Calculated properties

formula  space group  system  functional  remark  result
Bi2(SeO4)(TeO3)2  C2/c  -  DFT-r2SCAN  -  high-frequency dielectric constant 4.28; ionic part of the relative permittivity 12.8; optical refractive index 2.07; linear birefringence 0.157; sub-bandgap reflectance 0.121; electronic polarizability 29.1 Å³ per formula unit
CsNd(SeO3)2  C2/c  -  DFT-HSE06  4f levels left out  computed E_gap 5.44 eV
NpO(SO4)  C2/c  -  r²SCAN+U  -  mean net atomic charge of Np from Bader analysis 2.66 e; mean net atomic charge of S from Bader analysis 4.13 e; mean net atomic charge of O from Bader analysis -1.36 e
A15 V3Ge  Pm-3n  -  DFT-r2SCAN  -  ρ_calc 7.05 g/cm3
scheelite-type YAsO4  -  -  DFT-PBEsol  -  elastic stiffness coefficient c33 225.1 GPa; elastic stiffness coefficient c44 67.45 GPa; maximum phonon frequency at Γ (simulation cell) 800.7 cm-1; VRH Poisson's ratio 0.298; aggregate compressional wave velocity VP 6.830 km/s; aggregate shear-wave velocity VS 3.666 km/s
Eu(ClO4)3  P63/m  (10-10) face, a half layer of O termination above a half layer of O and Cl, from the bulk band edges  DFT-HSE06  -  surface electron affinity 8.52 eV
monoclinic Nb6C5  -  -  DFT-r2SCAN  -  lowest Γ-point phonon frequency excluding acoustic modes (imaginary reported as negative) 159.5 cm-1
BiIrS  P213  -  DFT-r2SCAN  signs depend on the cell's orientation  piezoelectric stress coefficient e14 -0.04 C/m2
ordered SnS0.6Te0.4  C2/m  -  AK13  -  effective mass of electrons 0.19 m_e
VMo5Al2  P-4m2  -  DFT-r2SCAN  -  Im ε_inter at ħω = 0.5 eV 67; Im ε_inter at ħω = 0.75 eV 83; Im ε_inter at ħω = 1 eV 63; Im ε_inter at ħω = 1.25 eV 51; Im ε_inter at ħω = 1.5 eV 37; Im ε_inter at ħω = 2 eV 32
Im-3m V(111) on P-6m2 InSe(0001)  -  -  r²SCAN+rVV10 with HSE06 band edges  this method failed a lab check: a barrier's change between two metals on one substrate  Schottky barrier height for electrons 0.65 eV; Schottky barrier height for holes 0.45 eV
IrCu  P4/nmm  -  DFT-r2SCAN  -  ρ_calc 16.38 g/cm3; formation energy with respect to competing phases 56 meV per atom; cohesive energy 5.45 eV/atom; N(EF) 0.65 per eV per atom